Simulation summary

sodium hafnium fluoride Na₅Hf₂F₁₃ [C2/m] | r²SCAN + spin-orbit coupling | energy separation of the spin-split valence bands: 0.00 meV | VB spin-splitting coefficient α: 0.00 eV Å | SOC-induced conduction-band spin splitting: 0.00 meV | spin-splitting coefficient αCB: 0.00 eV Å
hollandite titania | r²SCAN + spin-orbit coupling | energy separation of the spin-split valence bands: 0.00 meV | VB spin-splitting coefficient α: 0.00 eV Å | SOC-induced conduction-band spin splitting: 0.00 meV | spin-splitting coefficient αCB: 0.00 eV Å